Fd-3m ZrW2(100) on P4/nmm CaHBr(001) by r2SCAN+rVV10 with HSE06 band edges (remark: this method failed a lab check: a barrier's change between two metals on one substrate) -> n-type Schottky barrier height 0.675 eV, p-type Schottky barrier height 4.48 eV
ScAl3(110) contact on InGaAs2(112) [zincblende (110)] by r2SCAN+rVV10 with HSE06 band edges (remark: this method failed a lab check: a barrier's change between two metals on one substrate) -> n-type Schottky barrier height 0.23 eV, p-type Schottky barrier height 0.33 eV